Simulation summary

derived from AMSET without the carriers' screening of phonons (r2SCAN's bands fitted to HSE06's, with spin-orbit coupling), and from the phonons' Boltzmann equation (r2SCAN) run on chalcopyrite cadmium tin diphosphide finished: maximum p-type thermoelectric figure of merit at 900 K (κL scaled from 300 K) = 0.669